DFT results

formula; space group; case; functional; remark; result; experiment
amorphous Ga2O3 on GaN; -; -; r2SCAN with hybrid band edges; a learned potential made the glass; hole barrier 1.08 eV; the interface of GaN with Ga2O3: valence band offset 1.4 eV (GaN's edge is the higher, polycrystalline Ga2O3, by oxidation, XPS Kraut method)
K5H3F2; C2/m; -; PBEsol; -; energy of formation -1.21 eV per atom; -
InK2Se4Tl; I-4; -; r2SCAN+rVV10; -; "electron mass (in the ab plane) 0.35 m_e; electron mass (along c) 0.34 m_e"; -
RuAsP; Pmn21; -; r²SCAN; -; "strongest infrared line 276 cm-1; strongest infrared line's intensity 699 km/mol; total infrared intensity 2289 km/mol; highest polar longitudinal frequency 464 cm-1"; -
Ag4AuIn7; Amm2; neutral gold-on-indium antisite (10-fold site), 24-atom simulation cell, with respect to the elemental phases; PBEsol; -; defect formation energy 0.02 eV; -
MnSn2 (manganese distannide); I4/mcm; (110) surface; RPBE; -; adsorption energy of N by RPBE -0.10 eV; -
GaN4PZn2; I-4; (001) surface, a half layer of N termination above ZnP, from the bulk band edges; HSE06; -; surface electron affinity 4.32 eV; -
Ba3W2O9; R-3c; Y on Ba's site; r2SCAN with HSE06 band edges; further charges may be stable; transition level above valence band (+1/-1) 3.92 eV; -
BaTiF6 (barium hexafluorotitanate); R-3m; valence-band holes; r2SCAN + spin-orbit coupling; -; "Seebeck coefficient at 900 K (doping 1e+18 per cm³) 800 μV/K; Seebeck coefficient at 900 K (doping 1e+19 per cm³) 602 μV/K; Seebeck coefficient at 900 K (doping 1e+20 per cm³) 404 μV/K; Seebeck coefficient at 900 K (doping 1e+21 per cm³) 210 μV/K"; -
BaCu2Si2Sr; P-3m1; (11-20) surface, t_film = 8.2 Å; PBEsol; -; surface energy 0.97 J/m²; -
CsO12P4Tb; P2_1; -; r²SCAN; -; "elastic constant (C44) 37.1 GPa; elastic constant (C55) 30.1 GPa; elastic constant (C66) 34.2 GPa; elastic constant (C15) 2.4 GPa; elastic constant (C25) 11.8 GPa; elastic constant (C35) -2.8 GPa"; -
BaFe2O6Sr2; I4/mmm; temperature: 300 K; r2SCAN+U; -; "frequency below which heat is carried (50%) 70 cm-1; frequency below which heat is carried (90%) 313 cm-1"; -
Ag2PtF6; R-3; -; r2SCAN+rVV10; -; "elastic constant (C11) 71.7 GPa; elastic constant (C12) 53.4 GPa; elastic constant (C13) 39.0 GPa; elastic constant (C33) 36.9 GPa; elastic constant (C44) 13.5 GPa; elastic constant (C14) 4.5 GPa"; -
AlInSe5Sr2; Cmc2_1; -; HSE06; -; calculated band gap 2.18 eV; -
AlVSbO6; P42nm; -; r2SCAN+U; -; mean spins with what they induce (V) 1 μB; -
La10S16U; P-4; -; r²SCAN; -; states at Fermi level with spin-orbit coupling 0.33 per eV per atom; -
RbBe2(BO3)F2 (RBBF); R-3c; -; HSE06; -; "electronic permittivity 2.13; refractive index 1.46; birefringence 0.073; reflectance below the gap 0.035; electronic polarisability 7.34 Å³ per formula unit"; RbBe2(BO3)F2 (R32): size of the birefringence 0.073 (at 694.3 nm)
rock-salt titanium nitride; Fm-3m; -; r2SCANh; -; Debye temperature 966 K; Debye temperature 636 K (B1, calorimetric, computed per mole of metal atoms only, low-temperature specific heat)
smithsonite (zinc carbonate); -; -; PBEsol; -; "elastic constant C33 156 GPa; elastic constant C44 42.6 GPa; elastic constant C66 69.8 GPa"; -
A15 SnTa3; -; -; LAK; -; density of states within about 0.2 eV of the Fermi level 0.983 states/eV per atom; -
B2Ge2O5; P1; temperature: 300 K; r²SCAN; -; "cubic forces at classical thermal displacements percent of harmonic 12; four phonon percent of heat carrying phonons scattering 11; tunnelling percent of conductivity 13"; -
V3(PO4)2; Cmce; ion: Cu, by: interstitial, directions: 1; HSE06 (on a learned potential's structures, which DFT didn't relax again where its forces were small, with any size correction from that potential's own relaxations, and in HSE06's lattice); here with no correction for the supercell's size; migration barrier for interstitial Cu along the easiest path, by HSE06 1.13 eV; -
CaPtO3; P6322; -; G0W0+BSE; -; energy of the lowest bright exciton 3.743 eV; -
CuSc2Se; Cmcm; -; r²SCAN; -; "colour CIELAB (L*) 66; colour CIELAB (a*) 8; colour CIELAB (b*) 6; colour CIELAB (C*) 10"; -